Calculated properties

## Lu3RuO7 (Amm2), absolute temperature 600 K
DFT-r2SCAN results
lattice thermal conductivity (a): 2.5 W/(m K)
lattice thermal conductivity (b): 1.7 W/(m K)
lattice thermal conductivity (c): 1.5 W/(m K)

## Ag6TaVS8 (P-4m2), absolute temperature 300 K
r²SCAN+rVV10 results
lattice thermal conductivity: 1.3 W/(m K)
isotopically pure lattice thermal conductivity: 1.3 W/(m K)
lattice thermal conductivity in 100 nm grains: 0.84 W/(m K)
lattice thermal diffusivity: 0.89 mm²/s
isochoric heat capacity: 1.42 MJ/(m³ K)
heat capacity weighted anharmonic linewidth percent of frequency: 5.6

## CaNb2O6 (Pbcn), absolute temperature 300 K
DFT-r2SCAN results
lattice thermal conductivity (a): 3.1 W/(m K)
lattice thermal conductivity (b): 3.0 W/(m K)
lattice thermal conductivity (c): 5.8 W/(m K)

## fluorite-type PtAl2 (Fm-3m), at 600 K
DFT-r2SCAN results
remark: metallic, and in good metals electrons carry most of the heat; by r2SCAN, their part is 110 W/(m K) at 300 K; the lattice part leaves out scattering by electrons, so may be too high
lattice thermal conductivity: 9.6 W/(m K)
isotopically pure lattice thermal conductivity: 9.6 W/(m K)
lattice thermal conductivity in 100 nm grains: 6.9 W/(m K)
lattice thermal diffusivity: 4.1 mm²/s
isochoric heat capacity: 2.36 MJ/(m³ K)
heat capacity weighted anharmonic linewidth percent of frequency: 1.6